First-principles data

Rb5(AsO4)(ClO4)2 (space group R3m); DD-r2SCANH with spin-orbit coupling; calculated band gap 7.52 eV
BaPdIn (space group P213, cubic); DFT (r2SCAN); density 6.31 g/cm³; energy above competing phases 3 meV/atom; cohesive energy 3.51 eV/atom; states at Fermi level 0.57 per eV per atom